Within derived from G0W0@HSE06, orthorhombic Cu₂CsI₃ (space group Cmcm, No. 63) is found to have a G0W0 correction to the HSE06 band gap of 0.33 eV.